Computed values

Within r2SCAN, Li5Ca7Sn11 (Cmcm) is found to have a cell volume V of 2519 Å³ and a number of atoms in the cell of 92. FeIr3 (Pm-3m) was studied in rSCAN (remark: not the ground state; doubtful), where its volume of the conventional unit cell equals 53.31 Å³, its number of atoms in the cell equals 4 and its volume per atom equals 13.33 Å³. Within PBEsol, Hg5S2Te3 (Imm2) (remark: doubtful: two programs disagree under PBEsol) is found to have a unit-cell volume of 609.8 Å³, a number of formula units Z of 2 and a volume per atom of 30.49 Å³. Ti3TaNb4Ru8 (P4mm) was studied in r2SCAN, where its conventional cell volume equals 244.6 Å³ and its number of atoms in the cell equals 16. Within r2SCAN, CsInH4 (I-42m) is found to have a cell volume (Z = 2) of 297.8 Å³. CuV2Si2 (P4/mbm) was studied in r2SCAN, where its volume of the conventional unit cell equals 128.0 Å³, its number of formula units Z equals 2 and its volume per atom equals 12.80 Å³. Within r2SCAN, AuSn2As (R-3m) is found to have a volume of the conventional unit cell (hexagonal axes, Z = 3) of 280.7 Å³ and a volume per atom of 23.39 Å³. Mo2Se3Te (P-3m1) was studied in LDA, where its volume of the unit cell equals 250.6 Å³ and its number of formula units Z equals 2. Within PET-OMAD-S (machine-learned potential), Ta2Mo (P-3m1) is found to have a unit cell volume (Z = 1) of 50.44 Å³ and a volume per atom of 16.81 Å³. Within vdW-DF3-opt2, ordered In0.5Ga0.5P0.25As0.75 (P3m1) is found to have a conventional cell volume (8 atoms) of 202.7 Å³. CaAl2Ge2 (P-3m1) was studied in HSE06, where its cell volume V (5 atoms) equals 108.4 Å³ and its volume per atom equals 21.67 Å³. Within r2SCAN, InGa2Al3As6 (P3m1) is found to have a unit cell volume of 284.9 Å³ and a number of atoms in the cell of 12. Within PET-OMat-S (machine-learned potential), chalcopyrite zinc tin phosphide is found to have a cell volume V of 371.4 Å³ and a number of formula units Z of 4. Within PBEsol, potassium manganese chloride (P4/mbm) (remark: not the ground state) is found to have a unit-cell volume of 239.1 Å³ and a number of formula units Z of 2. barium hexafluoronickelate(IV) (R-3m) was studied in r2SCANh, where its unit cell volume (hexagonal axes) equals 320.1 Å³, its number of formula units Z equals 3 and its volume per atom equals 13.34 Å³. Within r2SCAN, NaCr2H6 (Fm-3m) is found to have a unit cell volume (36 atoms) of 358.9 Å³.